Task: estimate the r²SCAN result for V9Fe3Ga4 (Pm).
Answer: total spin moment per formula unit 1.21 μB

Q: What does r²SCANh give for Cu4Mg8Al3SiSe16 (P1, No. 1)?
A: The total spin moment per formula unit is 0.00 μB.

Task: estimate the r²SCAN result for YBe2Si2 (P-3m1, No. 164).
Answer: total spin moment per formula unit 0.00 μB

Task: estimate the r²SCAN+U result for LiCoPO4 (Cc, No. 9).
Answer: total spin moment per formula unit 0.00 μB

Task: estimate the TPSS result for FeNiSb (P-62m, No. 189) (remark: not the ground state).
Answer: total spin moment per formula unit 2.18 μB

Task: estimate the PBE+U result for CoV3O7 (R-3, No. 148).
Answer: total spin moment per formula unit 0.00 μB

Task: estimate the vdW-DF3-opt2 result for GaAs (Pnma, No. 62).
Answer: total spin moment per formula unit 0.00 μB

Task: estimate the PBE result for GdInO3 (C2/m, No. 12) (remark: another spin order may be lower).
Answer: total spin moment per formula unit 7.0 μB

Task: estimate the r²SCAN+U result for BiFeO3 (Pmc21, No. 26).
Answer: total spin moment per formula unit 0.00 μB

Task: estimate the r²SCAN+rVV10 result for PdGe2 (Pnnm).
Answer: total spin moment per formula unit 0.00 μB

Task: estimate the PBE result for Mn6Ga5Si2 (P-62m, No. 189) (remark: another spin order may be lower).
Answer: total spin moment per formula unit 14.47 μB

Q: What does HSE06 give for calcite-type GaBO3 (R-3c, No. 167)?
A: The total spin moment per formula unit is 0.00 μB.

Q: What does r²SCAN+U give for Na3Ni4(BO3)4 (R3, No. 146)?
A: The total spin moment per formula unit is 0.00 μB.

Q: What does r²SCAN give for Fe13Sn3 (Pm-3m, No. 221)?
A: The total spin moment per formula unit is 33.86 μB.

Q: What does r²SCANh give for RbSbO3 (Pm-3m, No. 221)?
A: The total spin moment per formula unit is 0.00 μB.

Task: estimate the r²SCAN+D4 result for PtAu2I4 (I4/m).
Answer: total spin moment per formula unit 0.00 μB